{"formula": "scheelite-type KReO₄", "xc": "r²SCAN", "net magnetic moment [μB per formula unit]": 0.00}
{"formula": "monoclinic Sc₄Mg₁₁Si", "sg": "P2₁/m", "xc": "r²SCAN", "net moment [μB/formula unit]": 0.00}
{"formula": "rhombohedral SnP₂S₆", "sg": "R3", "xc": "r2SCAN+rVV10", "total magnetic moment [μB per formula unit]": 0.00}
{"formula": "rhombohedral SrAl₂Ge₂As₂", "sg": "R3̄m", "xc": "r2SCAN+rVV10", "total magnetic moment [μB/formula unit]": 0.00}
{"formula": "Ca2Pd2Pb", "sg": "Fdd2", "xc": "r²SCAN", "magnetic moment [μB/formula unit]": 0.00}
{"formula": "rhombohedral MnIrBr₆", "sg": "R3̄", "xc": "r²SCAN", "magnetic moment [μB/formula unit]": 0.00}
{"formula": "monoclinic MoNi₂Rh₂", "sg": "C2/m", "xc": "r²SCAN", "magnetic moment per formula unit [μB]": 0.88}
{"formula": "rhombohedral Ti₃In₂", "sg": "R3̄m", "xc": "LDA", "remark": "other calculations of this phase find no net moment", "net magnetic moment per f.u. [μ_B]": 0.93}
{"formula": "cubic MoAl₃", "sg": "Pm3̄m", "xc": "r²SCAN", "remark": "another spin order may be lower", "net magnetic moment [μB per formula unit]": 1.29}
{"formula": "trigonal MoVS₄", "sg": "P3̄m1", "xc": "r²SCAN", "remark": "another spin order may be lower", "total magnetic moment [μB per formula unit]": 0.92}
{"formula": "rhombohedral SrCaNH", "sg": "R3m", "xc": "r²SCAN", "magnetic moment [μB/formula unit]": 0.00}
{"formula": "triclinic TaVTi₂Se₈", "sg": "P1̄", "xc": "optB88-vdW", "remark": "another spin order may be lower", "net moment per formula unit [μB]": 1.71}
{"formula": "K4SnO", "sg": "F-43m", "xc": "r²SCAN", "remark": "the magnetic order is undecided", "total spin moment [μB/formula unit]": 0.50}
{"formula": "RuFeIr4", "sg": "Pmmm", "xc": "PBEsol", "total magnetic moment [μB per formula unit]": 1.9}
{"formula": "cubic SrCaPd₄", "sg": "F4̄3m", "xc": "r²SCAN", "net moment [μB/formula unit]": 0.00}
{"formula": "LiAl3Sb2Te2", "sg": "F-43m", "xc": "r²SCAN", "magnetic moment [μB/formula unit]": 0.00}